Calculated properties

We ran r2SCAN+rVV10 on a Cu(111)/ζ-Fe2N-structured Mo$_2$C(101) stack and found that its interface spacing is 1.69 Å. We ran r2SCAN meta-GGA on Sc$_4$CNS$_2$ (space group P$\bar{3}$m1, No. 164) and found that its Sc 3d partial density of states at the Fermi level per eV per Sc atom is 0.49, its C 2p partial density of states at the Fermi level per eV per C atom is 0.027, its N 2p partial density of states at the Fermi level per eV per N atom is 0.035 and its S 3p partial density of states at the Fermi level per eV per S atom is 0.037. We ran HSE06 hybrid DFT on RhAs (space group P63/mmc) (on the lattice of RhSb) and found that its min. optical phonon freq. at Γ (imag. as negative) is -69.02 1/cm. We ran r2SCAN meta-GGA on NdMgPt (space group P$\bar{6}$2m, No. 189) and found that its N(E$_F$) including spin-orbit coupling is 0.76 per eV per atom.